{"formula": "CaLuO2(NO2)", "sg": "Cmm2, orthorhombic", "xc": "HSE06", "magnetic moment [μB per formula unit]": 0.00}
{"formula": "Sr2TaSbO6", "sg": "R-3, rhombohedral", "xc": "r²SCAN", "net moment [μB/formula unit]": 0.00}
{"formula": "magnesium fluorozirconate (MgZrF6)", "sg": "Fm-3m, cubic", "xc": "PBE0", "magnetic moment per formula unit [μB]": 0.00}
{"formula": "Ba5Sr2Cu2Bi", "sg": "Cmc2_1, orthorhombic", "xc": "r2SCAN+rVV10", "remark": "the magnetic order is undecided", "magnetic moment [μB/formula unit]": 1.11}
{"formula": "Ni2H3AsO6", "sg": "Cm, monoclinic", "xc": "r2SCAN+rVV10", "total magnetic moment [μB per formula unit]": 0.00}
{"formula": "VBe4", "sg": "I4/mmm", "xc": "r²SCAN", "magnetic moment per formula unit [μB]": 0.00}
{"formula": "A15 triniobium aluminide", "xc": "r2SCAN+D3", "magnetic moment [μB/formula unit]": 0.00}
{"formula": "hexagonal iron monogermanide", "xc": "HSE06", "remark": "other calculations of this phase find no net moment", "total magnetic moment per formula unit [μB]": 2.40}
{"formula": "VCuZn", "sg": "Cmme, orthorhombic", "xc": "r²SCAN", "magnetic moment [μB per formula unit]": 0.00}
{"formula": "Mg2CdFeO4", "sg": "P4/mmm, tetragonal", "xc": "PBE", "remark": "another spin order may be lower", "magnetic moment per formula unit [μB]": 3.20}
{"formula": "Ca7Pd8SnTe8O48", "sg": "P-1", "xc": "r2SCANh", "total spin moment [μB per formula unit]": 0.00}
{"formula": "VCo3Si4", "sg": "R3, rhombohedral", "xc": "r²SCAN", "magnetic moment [μB/formula unit]": 0.00}